Ge4SiS6 in Cc by r2SCAN+rVV10 → volume of the unit cell 1041 Å³, number of atoms in the cell 44, volume per atom 23.66 Å³
GeS in R3m by DFT (LDA) → volume of the conventional unit cell (hexagonal axes, Z = 3) 113.2 Å³
AlZrCN in R3m by MACE-MPA-0 (machine-learned potential) → unit cell volume (hexagonal axes, Z = 3) 133.5 Å³
Fe3Mo3Ge2 in R32 by DFT-HSE06 (remark: doubtful) → conventional cell volume (hexagonal axes, Z = 3) 343.5 Å³, volume per atom 14.31 Å³
ScAlN2 in Pca21 by DFT-PBEsol → volume of the unit cell (16 atoms) 186.4 Å³
Cd3Ga2Si2P4S4 in P-4 by DFT-r2SCAN → cell volume (Z = 1) 330.6 Å³
TiHfCN in R3m by DFT-PBEsol → cell volume (hexagonal axes) 128.9 Å³, number of atoms in the cell 12
Th3C2S2 in R-3m by r2SCAN+rVV10 → volume of the unit cell (hexagonal axes) 489.7 Å³, number of atoms in the cell 21